Simulation summary

Formula, Theory, Interlayer binding energy [meV/Å^2], van der Waals gap [Å], Interface dipole potential step [eV]
monolayer ZrSe2 stacked on monolayer WSe2, r²SCAN+rVV10, 15.54, 3.552, 0.095